As measured, AgCd2GaSe4 (orthorhombic wurtzite superstructure) has a density of 5.763 g/cm³ (calculated from lattice parameters). Within r2SCAN+rVV10, AgCd2GaSe4 [I-42m] is found to have an energy above the convex hull of 2 meV/atom, a crystal binding energy relative to isolated atoms of 3.08 eV per atom and a theoretical density of 5.65 g/cm3.